Calculated properties

Formula, Symmetry, expt., Method, Result
CrSi2-type tantalum digermanide, -, resistivity = 70.5 μΩ cm (298 K), DFT (r2SCAN), a-axis resistivity at 300 K 46 uOhm cm; resistivity parallel to c at 300 K 41 uOhm cm
orthorhombic CuNiY₂, Amm2, -, DFT (r2SCAN), a-axis resistivity at 300 K 18 uOhm cm; b-axis resistivity at 300 K 22 uOhm cm; resistivity parallel to c at 300 K 42 uOhm cm
rhombohedral As₄La₈PS₃, R3̄m, -, DFT (r2SCAN), a-axis resistivity at 300 K 22 uOhm cm; resistivity parallel to c at 300 K 21 uOhm cm
tetragonal Al₃B₂Ru₄, P4/mmm, -, DFT (r2SCAN), a-axis resistivity at 300 K 28 uOhm cm; resistivity parallel to c at 300 K 9.8 uOhm cm
orthorhombic AlGaHfZn, Pmmm, -, PBEsol+SOC, a-axis resistivity at 300 K 6.9 uOhm cm; b-axis resistivity at 300 K 7.9 uOhm cm; resistivity parallel to c at 300 K 7.5 uOhm cm
orthorhombic Ca₃Ga₃Rh₂, Pnma, -, DFT (PBEsol), a-axis resistivity at 300 K 89 uOhm cm; b-axis resistivity at 300 K 150 uOhm cm; resistivity parallel to c at 300 K 210 uOhm cm